r2SCAN gives monoclinic La4RhO7 (space group C2/m, #12) a vib. free energy (50 K) of 49 meV atom⁻¹, a vib. free energy (100 K) of 46 meV atom⁻¹, a vib. free energy (200 K) of 33 meV atom⁻¹, a vib. free energy (298 K) of 11 meV atom⁻¹, a vib. free energy (600 K) of -96 meV atom⁻¹ and a vib. free energy (1000 K) of -295 meV atom⁻¹.

r2SCAN gives tetragonal Al2SF4 (space group P4_2/n, #86) a r2SCAN-calculated ε_inf of 2.75.

r2SCAN gives the (01-12) facet of rhombohedral Co3Zn2Ge2 (space group R-3m, #166) a surface energy γ of 1.4 J m⁻².

r2SCAN+U and HSE06 gives monoclinic TaVO4 (space group P2/c, #13) a frequency of the strongest IR mode of 327 cm⁻¹, an intensity of the strongest IR band of 1419 km/mol, a total infrared intensity of 8299 km/mol and a largest ω_LO among the polar modes of 851 cm⁻¹.

r2SCAN gives a (001)-oriented film of Li2CuSn2 (thickness ≈ 10 Å) a density of states within about 0.2 eV of the Fermi energy of 0.483 states/eV per atom.

r2SCAN+rVV10 predicts that AgTe5 (space group Cm) has a density of electronic states at ε_F of 0.38 per eV per atom.

r2SCAN+rVV10 predicts that C18H20N2S2 (space group P-1) has an electron effective mass m* of 6.00 m_e.

r2SCAN predicts that trigonal Mg3Pd4In2 (space group P-3m1, #164) has a ΔH_f of -0.6 eV atom⁻¹.

HSE06 gives orthorhombic Ga4Sb4P5As3 (space group Pmm2, #25) (at the lattice parameters of Ga4Al4P5As3) a calculated E_g of 0.0 eV.

HSE06 predicts that LiSi2C2 (space group R-3m) has a N_v*K* for holes (HSE06) of 7.6, a HSE06 hole effective mass along the lightest direction of 0.15 m_e, a m_h* in the heaviest direction (HSE06) of 3.18 m_e, a smallest HSE06-calculated vertical energy distance from the hole band to the next band near the VB edge of 0.97 eV, an assured HSE06 complexity factor for holes of 7.6 and an assured valence-band density of states effective mass at the HSE06 level of 1.58 m_e.

r2SCAN predicts that the (101) facet of tetragonal Nb2RuPtSn2 (space group I-42d, #122) (top layer NbSn, then Pt, NbSn and Ru) has an electron work function of 4.3 eV.

r2SCAN gives tetragonal Na3CmF8 (space group I4/mmm, #139) a principal EFG component V_zz at the F site of 9.70 ×10²¹ V/m² and an EFG asymmetry parameter η at the F site of 0.05.

r2SCAN with spin–orbit coupling gives monoclinic BiGaCl4 (space group C2/c, #15) a spin splitting of the valence band of 0.00 meV, a spin-splitting parameter α of the valence band of 0.00 eV Å, a spin splitting Δ_CB of 0.00 meV and a spin-splitting parameter α of the conduction band of 0.00 eV Å.

r2SCAN with spin–orbit coupling predicts that electrons in gamma-GaSe (space group R3m) has a Seebeck coefficient at room temperature and a carrier concentration of 1e+18 cm⁻³ of -452 μV/K, a Seebeck coefficient at room temperature and a carrier concentration of 1e+19 cm⁻³ of -284 μV/K, a Seebeck coefficient at room temperature and a carrier concentration of 1e+20 cm⁻³ of -152 μV/K and a Seebeck coefficient at room temperature and a carrier concentration of 1e+21 cm⁻³ of -45 μV/K.

r2SCAN predicts that hexagonal Hf6FeAs2 (space group P-62m, #189) has an As 4p PDOS per atom integrated over occupied states of 3.7 and a centroid of the occupied As 4p PDOS (E_F = 0) of -4.15 eV.

r2SCAN+rVV10 gives tetragonal Cu2CrSe4 (space group I-42m, #121) (uniaxial strain ∥ [001]: -1%) an a of 5.393 angstrom, a c lattice constant of 10.44 angstrom, a crystal density of 5.415 g/cm3, an average nearest-neighbor distance ⟨d_NN⟩ of 2.292 angstrom, a shortest Cu–neighbor distance in the first coordination shell of 2.363 angstrom and a maximum first-shell Cu–neighbour separation r_max of 2.363 angstrom.